Simulation summary

According to r2SCAN + spin-orbit coupling, MgHg4Se5 (space group I-4m2) (remark: The undoped crystal's own electrons and holes change the coefficient by 10 μV/K or more up to 10¹⁹ per cm³ at 300 K, up to 10²⁰ at 600 K and up to 10²⁰ at 900 K, and the second set's often at heavier doping and lower temperature too. Those values, of which some even have their sign reversed, hang on the gap, and on giving electrons and holes the same relaxation time. r2SCAN can close a real gap. HSE06 gives these bands a gap of 0.32 eV) has an undoped electrical conductivity over relaxation time at 300 K of 0.53 ×10¹⁸ per Ω m s, an undoped electrical conductivity over relaxation time at 600 K of 1.5 ×10¹⁸ per Ω m s and an undoped electrical conductivity over relaxation time at 900 K of 2.7 ×10¹⁸ per Ω m s.
At the HSE06 + spin-orbit coupling level, tetragonal NbCu$_2$AgSe$_4$ (space group P$\bar{4}$2m) shows an undoped electrical conductivity over relaxation time at 900 K of 2.8e-05 ×10¹⁸ per Ω m s.
According to r2SCAN + spin-orbit coupling, AgHg2AlS4 (space group I-42m) (remark: The undoped crystal's own electrons and holes change the coefficient by 10 μV/K or more up to 10¹⁹ per cm³ at 900 K, and the second set's often at heavier doping and lower temperature too. Those values, of which some even have their sign reversed, hang on the gap, and on giving electrons and holes the same relaxation time. r2SCAN usually makes a gap too narrow. HSE06 gives these bands a gap of 1.55 eV) has an undoped conductivity σ along lattice vector a divided by scattering time τ at 600 K of 0.0031 ×10¹⁸ per Ω m s, an undoped conductivity σ along lattice vector a divided by scattering time τ at 900 K of 0.081 ×10¹⁸ per Ω m s, a ratio of c-axis electrical conductivity to relaxation time at 600 K without doping of 0.0029 ×10¹⁸ per Ω m s and a ratio of c-axis electrical conductivity to relaxation time at 900 K without doping of 0.076 ×10¹⁸ per Ω m s.
At the r2SCAN + spin-orbit coupling level, tetragonal Cu$_2$CaO$_2$ (space group I4$_1$/amd) shows an undoped electrical conductivity over relaxation time at 900 K of 0.00033 ×10¹⁸ per Ω m s.
At the HSE06 + spin-orbit coupling level, Ba3MgGe2 (space group Ibam) shows a ratio of c-axis electrical conductivity to relaxation time at 300 K without doping of 0.00026 ×10¹⁸ per Ω m s, a ratio of c-axis electrical conductivity to relaxation time at 600 K without doping of 0.080 ×10¹⁸ per Ω m s and a ratio of c-axis electrical conductivity to relaxation time at 900 K without doping of 0.66 ×10¹⁸ per Ω m s.
At the r2SCAN + spin-orbit coupling level, tetragonal AlInCu$_2$Se$_4$ (space group I$\bar{4}$) (remark: The undoped crystal's own electrons and holes change the coefficient by 10 μV/K or more up to 10¹⁸ per cm³ at 600 K and up to 10¹⁹ at 900 K, and the second set's often at heavier doping and lower temperature too. Those values, of which some even have their sign reversed, hang on the gap, and on giving electrons and holes the same relaxation time. r2SCAN usually makes a gap too narrow. HSE06 gives these bands a gap of 1.42 eV) shows an undoped electrical conductivity over relaxation time at 600 K of 0.0098 ×10¹⁸ per Ω m s and an undoped electrical conductivity over relaxation time at 900 K of 0.15 ×10¹⁸ per Ω m s.
According to r2SCAN + spin-orbit coupling, trigonal SbS (space group P$\bar{3}$m1) (remark: The undoped crystal's own electrons and holes change the coefficient by 10 μV/K or more up to 10²⁰ per cm³ at 300 K, up to 10²⁰ at 600 K and up to 10²⁰ at 900 K, and the second set's often at heavier doping and lower temperature too. Those values, of which some even have their sign reversed, hang on the gap, and on giving electrons and holes the same relaxation time. r2SCAN usually makes a gap too narrow. HSE06 gives these bands a gap of 0.05 eV) has an undoped conductivity σ along lattice vector a divided by scattering time τ at 300 K of 8.7 ×10¹⁸ per Ω m s, an undoped conductivity σ along lattice vector a divided by scattering time τ at 600 K of 13 ×10¹⁸ per Ω m s and an undoped conductivity σ along lattice vector a divided by scattering time τ at 900 K of 16 ×10¹⁸ per Ω m s.
According to r2SCAN + spin-orbit coupling, CsCu3O2 (space group P-3m1) has an undoped electrical conductivity over relaxation time at 900 K of 0.00030 ×10¹⁸ per Ω m s.
At the r2SCAN + spin-orbit coupling level, trigonal ScSiTe$_3$ (space group P$\bar{3}$1m) (remark: The undoped crystal's own electrons and holes change the coefficient by 10 μV/K or more up to 10¹⁸ per cm³ at 600 K and up to 10¹⁹ at 900 K, and the second set's often at heavier doping and lower temperature too. Those values hang on the gap, and on giving electrons and holes the same relaxation time. r2SCAN usually makes a gap too narrow. HSE06 gives these bands a gap of 0.97 eV) shows an undoped conductivity σ along lattice vector a divided by scattering time τ at 300 K of 3.6e-05 ×10¹⁸ per Ω m s, an undoped conductivity σ along lattice vector a divided by scattering time τ at 600 K of 0.034 ×10¹⁸ per Ω m s, an undoped conductivity σ along lattice vector a divided by scattering time τ at 900 K of 0.40 ×10¹⁸ per Ω m s, a ratio of c-axis electrical conductivity to relaxation time at 300 K without doping of 3.6e-06 ×10¹⁸ per Ω m s, a ratio of c-axis electrical conductivity to relaxation time at 600 K without doping of 0.0050 ×10¹⁸ per Ω m s and a ratio of c-axis electrical conductivity to relaxation time at 900 K without doping of 0.079 ×10¹⁸ per Ω m s.
According to HSE06 + spin-orbit coupling, monoclinic Pd$_4$Hf$_3$As$_4$ (space group Pm) has a σ/τ (undoped, best-conducting axis, 300 K) of 31 ×10¹⁸ per Ω m s, a σ/τ (undoped, best-conducting axis, 600 K) of 33 ×10¹⁸ per Ω m s, a σ/τ (undoped, best-conducting axis, 900 K) of 37 ×10¹⁸ per Ω m s, an undoped conductivity-to-relaxation-time ratio in the second most conductive principal direction at 300 K of 22 ×10¹⁸ per Ω m s, an undoped conductivity-to-relaxation-time ratio in the second most conductive principal direction at 600 K of 24 ×10¹⁸ per Ω m s and an undoped conductivity-to-relaxation-time ratio in the second most conductive principal direction at 900 K of 25 ×10¹⁸ per Ω m s.
According to HSE06 + spin-orbit coupling, monoclinic CdP$_4$ (space group P2$_1$/c) has an undoped electrical conductivity over relaxation time at 600 K of 0.00022 ×10¹⁸ per Ω m s and an undoped electrical conductivity over relaxation time at 900 K of 0.012 ×10¹⁸ per Ω m s.
At the r2SCAN + spin-orbit coupling level, α-Al$_2$BaGe$_2$ (remark: The undoped crystal's own electrons and holes change the coefficient by 10 μV/K or more up to 10²⁰ per cm³ at 300 K, up to 10²⁰ at 600 K and up to 10²⁰ at 900 K, and the second set's often at heavier doping and lower temperature too. Those values, of which some even have their sign reversed, hang on the overlap, and on giving electrons and holes the same relaxation time. r2SCAN can close a real gap. HSE06 gives these bands no gap) shows a ratio of c-axis electrical conductivity to relaxation time at 300 K without doping of 3.6 ×10¹⁸ per Ω m s, a ratio of c-axis electrical conductivity to relaxation time at 600 K without doping of 5.7 ×10¹⁸ per Ω m s and a ratio of c-axis electrical conductivity to relaxation time at 900 K without doping of 8.2 ×10¹⁸ per Ω m s.
According to r2SCAN + spin-orbit coupling, orthorhombic CdAg$_2$SiSe$_2$S$_2$ (space group Fmm2) (remark: The undoped crystal's own electrons and holes change the coefficient by 10 μV/K or more up to 10¹⁸ per cm³ at 900 K, and the second set's often at heavier doping and lower temperature too. Those values hang on the gap, and on giving electrons and holes the same relaxation time. r2SCAN usually makes a gap too narrow. HSE06 gives these bands a gap of 1.54 eV) has an undoped conductivity σ along lattice vector a divided by scattering time τ at 600 K of 0.00064 ×10¹⁸ per Ω m s, an undoped conductivity σ along lattice vector a divided by scattering time τ at 900 K of 0.025 ×10¹⁸ per Ω m s, a b-axis electrical conductivity per relaxation time σ/τ of the undoped material at 600 K of 0.00057 ×10¹⁸ per Ω m s, a b-axis electrical conductivity per relaxation time σ/τ of the undoped material at 900 K of 0.022 ×10¹⁸ per Ω m s, a ratio of c-axis electrical conductivity to relaxation time at 600 K without doping of 0.00039 ×10¹⁸ per Ω m s and a ratio of c-axis electrical conductivity to relaxation time at 900 K without doping of 0.015 ×10¹⁸ per Ω m s.
At the HSE06 + spin-orbit coupling level, monoclinic Pt$_2$BaP$_3$ (space group P2$_1$/c) shows a σ$_3$/τ (undoped, 300 K) of 0.00017 ×10¹⁸ per Ω m s, a σ$_3$/τ (undoped, 600 K) of 0.038 ×10¹⁸ per Ω m s and a σ$_3$/τ (undoped, 900 K) of 0.31 ×10¹⁸ per Ω m s.
At the HSE06 + spin-orbit coupling level, chalcopyrite MgSiAs$_2$ shows an undoped conductivity σ along lattice vector a divided by scattering time τ at 900 K of 6.6e-05 ×10¹⁸ per Ω m s and a ratio of c-axis electrical conductivity to relaxation time at 900 K without doping of 6.7e-05 ×10¹⁸ per Ω m s.
At the r2SCAN + spin-orbit coupling level, orthorhombic CdAsP (space group I2$_1$2$_1$2$_1$) (remark: The undoped crystal's own electrons and holes change the coefficient by 10 μV/K or more up to 10¹⁸ per cm³ at 900 K, and the second set's often at heavier doping and lower temperature too. Those values hang on the gap, and on giving electrons and holes the same relaxation time. r2SCAN usually makes a gap too narrow. HSE06 gives these bands a gap of 1.16 eV) shows an undoped conductivity σ along lattice vector a divided by scattering time τ at 600 K of 0.0038 ×10¹⁸ per Ω m s, an undoped conductivity σ along lattice vector a divided by scattering time τ at 900 K of 0.10 ×10¹⁸ per Ω m s, a b-axis electrical conductivity per relaxation time σ/τ of the undoped material at 600 K of 0.00089 ×10¹⁸ per Ω m s, a b-axis electrical conductivity per relaxation time σ/τ of the undoped material at 900 K of 0.027 ×10¹⁸ per Ω m s, a ratio of c-axis electrical conductivity to relaxation time at 600 K without doping of 0.0013 ×10¹⁸ per Ω m s and a ratio of c-axis electrical conductivity to relaxation time at 900 K without doping of 0.040 ×10¹⁸ per Ω m s.